We ran DFT-r2SCAN on Mg4Zn4S7Se (P3m1) and found that its volume of the unit cell is 343.0 Å³, its number of formula units Z is 1 and its volume per atom is 21.44 Å³. We ran DFT-r2SCAN on CaAg3Ga intermetallic (I4mm) and found that its volume of the unit cell (Z = 2) is 209.8 Å³. When strontium iron tantalum oxide (Sr2FeTaO6) (P21/c) is calculated with DFT-r2SCAN, the volume of the unit cell (20 atoms) is 250.2 Å³. We ran r2SCAN+U on ilmenite nickel(II) titanate (R-3) and found that its volume of the unit cell (hexagonal axes) is 303.9 Å³ and its number of formula units Z is 6. When AuS2I (C2/m) is calculated with r2SCAN+rVV10, the volume of the unit cell (Z = 2) is 200.3 Å³. When Sn5PbC4Ge2 (P1) is calculated with DFT-PBEsol, the volume of the unit cell is 238.7 Å³ and the number of formula units Z is 1. When thallium molybdate (C2) is calculated with DFT-PBE, the volume of the unit cell is 597.5 Å³ and the number of atoms in the cell is 28. When weissbergite (TlSbS2) (P-1) is calculated with revPBE, the volume of the unit cell is 651.7 Å³ and the number of atoms in the cell is 16. When BaCdI4 (I41/a) is calculated with r2SCAN+rVV10, the volume of the unit cell (24 atoms) is 1019 Å³. When Ba2Ag2Cu2SeS3 (Cm) is calculated with DFT (LDA), the volume of the unit cell is 420.2 Å³, the number of formula units Z is 2 and the volume per atom is 21.01 Å³. We ran MS0 on Na2HCl (P4/mmm) and found that its volume of the unit cell is 76.69 Å³ and its number of atoms in the cell is 4. We ran SOGGA11 on V5Zn intermetallic (Cmmm) and found that its volume of the unit cell is 172.7 Å³ and its number of formula units Z is 2.